{"compound": "SrPtAu11", "space_group": "C2/m", "method": "r²SCAN", "E_above_hull [meV atom⁻¹]": 12, "cohesion energy [eV/atom]": 3.70, "DOS(E_F) [per eV per atom]": 0.27, "unrenormalised electronic heat capacity coefficient [mJ/(mol K²)]": 8.2, "D_calc [g/cc]": 16.29, "E_form (SOC) [eV/atom]": -0.222}
{"compound": "alpha-PbO2-type germanium dioxide (GeO2)", "method": "r²SCAN", "phonon contribution to the entropy (T = 50 K) [J/(mol K)]": 0.9, "phonon contribution to the entropy (T = 100 K) [J/(mol K)]": 5.7, "phonon contribution to the entropy (T = 200 K) [J/(mol K)]": 21.9, "phonon contribution to the entropy (T = 298 K) [J/(mol K)]": 39.3, "phonon contribution to the entropy (T = 600 K) [J/(mol K)]": 81.0, "phonon contribution to the entropy (T = 1000 K) [J/(mol K)]": 116.4, "experimental value": "GeO2 (tetragonal, P42/mnm): standard entropy 40 J/(mol K) (298 K)"}
{"compound": "ZnCrTeO6", "space_group": "P-31c", "method": "r²SCAN", "phonon contribution to the entropy (T = 50 K) [J/(mol K)]": 9.0, "phonon contribution to the entropy (T = 100 K) [J/(mol K)]": 36.0, "phonon contribution to the entropy (T = 200 K) [J/(mol K)]": 97.2, "phonon contribution to the entropy (T = 298 K) [J/(mol K)]": 154.8, "phonon contribution to the entropy (T = 600 K) [J/(mol K)]": 285.3, "phonon contribution to the entropy (T = 1000 K) [J/(mol K)]": 393.3}
{"compound": "Zr4TiZn5", "space_group": "P4/mmm", "method": "r²SCAN", "E_above_hull [meV atom⁻¹]": 11, "cohesion energy [eV/atom]": 3.78, "DOS(E_F) [per eV per atom]": 0.19, "unrenormalised electronic heat capacity coefficient [mJ/(mol K²)]": 4.5, "D_calc [g/cc]": 6.93}
{"compound": "Zr3Mn2Zn (110) surface", "space_group": "P4/mmm", "system": "6.8 Å film", "method": "PBEsol+DMFT", "electronic specific-heat coefficient γ [mJ/(mol K²)]": 61.26}
{"compound": "Cr2ZrTe4", "space_group": "P2_1/m", "system": "temperature: 800", "method": "self-consistent phonons (a learned potential corrected by r2SCAN+rVV10, on DFT's structure as the potential relaxed it when warm)", "lowest static mode wavenumber in the superlattice at 800 K from SCPH using an r2SCAN-corrected machine-learned force field [1/cm]": 23, "static-limit frequency of the lowest-lying mode that doubles the unit cell, from SCPH at 800 K with a machine-learned potential corrected to the r2SCAN level [1/cm]": 23, "static frequency of the lowest Γ-point optical phonon at 800 K from SCPH with an r2SCAN-corrected potential [1/cm]": 39, "degree of anharmonicity at 800 K with zero-point vibrations included (SCPH, ML potential corrected to r2SCAN)": 0.36, "vibrational free energy at 800 K from SCPH with an r2SCAN-corrected potential [meV atom⁻¹]": -317.2, "lattice vibrational entropy at T = 800 K (SCPH, ML force field corrected to r2SCAN) [J/(mol K)]": 445.2}
{"compound": "CuAuO2", "space_group": "P6_3/mmc", "method": "PBEsol+DMFT", "electronic specific-heat coefficient γ [mJ/(mol K²)]": 20.696}
{"compound": "glassy Hf21.2Al15.4O58.9N4.4", "method": "r2SCAN+rVV10", "remark": "a learned potential made the glass", "S_vib at room temperature [k_B per atom]": 2.10, "E_ZPE [meV atom⁻¹]": 76.6}
{"compound": "Ra2H2Te", "space_group": "I4/mmm", "method": "r2SCAN+rVV10", "constant-volume heat capacity at 50 K [J/(mol K)]": 55.0, "constant-volume heat capacity at 100 K [J/(mol K)]": 69.0, "constant-volume heat capacity at 200 K [J/(mol K)]": 80.0, "constant-volume heat capacity at 298 K [J/(mol K)]": 92.5, "constant-volume heat capacity at 600 K [J/(mol K)]": 113.0, "constant-volume heat capacity at 1000 K [J/(mol K)]": 120.0}
{"compound": "Ba2CuScO4", "space_group": "P4/mmm", "method": "r2SCAN, harmonic", "upper-to-lower edge frequency ratio of the lowest phonon band gap (r2SCAN, 1 if no gap)": 1.07, "phonon zero-point energy computed with the r2SCAN functional [meV atom⁻¹]": 48.9, "vib. entropy (298 K, r2SCAN) [J/(mol K)]": 220.0}
{"compound": "Hf3Mn2Ag", "space_group": "P4/mmm", "method": "PBEsol+DMFT", "electronic specific-heat coefficient γ [mJ/(mol K²)]": 17.214}
{"compound": "TiNiSb", "space_group": "F-43m", "method": "r2SCAN, quasi-harmonic to first order, at constant pressure, with the electrons' part, if any", "r2SCAN isobaric heat capacity at room temperature [J/(mol K)]": 73.5}